At the DFT-r2SCAN level, Ca5Ag2In in I4/mcm, no. 140 shows a mean Bader basin volume (Ca) of 17.8 Å³, a mean Bader basin volume (Ag) of 42.4 Å³ and a mean Bader basin volume (In) of 69.3 Å³.
According to DFT-r2SCAN, Ca2Pt3AuAl4 in P-4m2, no. 115 has a mean Bader basin volume (Ca) of 13.7 Å³, a mean Bader basin volume (Pt) of 34.9 Å³, a mean Bader basin volume (Au) of 28.0 Å³ and a mean Bader basin volume (Al) of 7.7 Å³.
At the DFT-r2SCAN level, Mg3Ni2Ir3B in P-62m shows a mean Bader basin volume (Mg) of 4.9 Å³, a mean Bader basin volume (Ni) of 16.0 Å³, a mean Bader basin volume (Ir) of 21.2 Å³ and a mean Bader basin volume (B) of 6.7 Å³.
At the DFT-r2SCAN level, AgIn4 in I4/m, no. 87 shows a mean Bader basin volume (Ag) of 22.3 Å³ and a mean Bader basin volume (In) of 24.2 Å³.
According to r2SCAN+U, Pb2MnPuO6 in C2/m, no. 12 has a mean Bader basin volume (Pb) of 20.7 Å³, a mean Bader basin volume (Mn) of 8.3 Å³, a mean Bader basin volume (Pu) of 15.1 Å³ and a mean Bader basin volume (O) of 13.0 Å³.
At the r2SCAN+rVV10 level, Ca5As3 in P63/mcm shows a mean Bader basin volume (Ca) of 15.6 Å³ and a mean Bader basin volume (As) of 41.2 Å³.
According to DFT-r2SCAN, Ag2SO4 in Fd-3m, no. 227 has a mean Bader basin volume (Ag) of 16.6 Å³, a mean Bader basin volume (S) of 3.5 Å³ and a mean Bader basin volume (O) of 12.7 Å³.
According to DFT-r2SCAN, Er2Si2O7 in C2/m, no. 12 has a mean Bader basin volume (Er) of 13.2 Å³, a mean Bader basin volume (Si) of 2.7 Å³ and a mean Bader basin volume (O) of 15.4 Å³.
According to DFT-r2SCAN, Zr2Sn in P4/nmm has a mean Bader basin volume (Zr) of 18.7 Å³ and a mean Bader basin volume (Sn) of 31.8 Å³.
According to DFT-r2SCAN, Ba3Bi2RuO9 in P-1, no. 2 has a mean Bader basin volume (Ba) of 23.3 Å³, a mean Bader basin volume (Bi) of 15.2 Å³, a mean Bader basin volume (Ru) of 9.9 Å³ and a mean Bader basin volume (O) of 13.9 Å³.
According to r2SCAN+rVV10, CaGaAlSe4 in P4/nbm, no. 125 has a mean Bader basin volume (Ca) of 14.9 Å³, a mean Bader basin volume (Ga) of 12.9 Å³, a mean Bader basin volume (Al) of 6.1 Å³ and a mean Bader basin volume (Se) of 34.5 Å³.
At the DFT-r2SCAN level, alpha-Ga4GeO8 in C2/m, no. 12 shows a mean Bader basin volume (Ga) of 7.8 Å³, a mean Bader basin volume (Ge) of 6.3 Å³ and a mean Bader basin volume (O) of 12.9 Å³.
According to DFT-r2SCAN, Ca2NiIn2 in C2/m has a mean Bader basin volume (Ca) of 15.8 Å³, a mean Bader basin volume (Ni) of 23.3 Å³ and a mean Bader basin volume (In) of 35.4 Å³.
According to DFT-r2SCAN, Ti10Si7 in P-31m, no. 162 has a mean Bader basin volume (Ti) of 10.9 Å³ and a mean Bader basin volume (Si) of 21.3 Å³.
At the DFT-r2SCAN level, NaOsAsO6 in C2 shows a mean Bader basin volume (Na) of 8.8 Å³, a mean Bader basin volume (Os) of 10.4 Å³, a mean Bader basin volume (As) of 6.2 Å³ and a mean Bader basin volume (O) of 14.4 Å³.
At the DFT-r2SCAN level, NaBeMnSe3 in Cmcm shows a mean Bader basin volume (Na) of 10.2 Å³, a mean Bader basin volume (Be) of 2.3 Å³, a mean Bader basin volume (Mn) of 11.2 Å³ and a mean Bader basin volume (Se) of 33.8 Å³.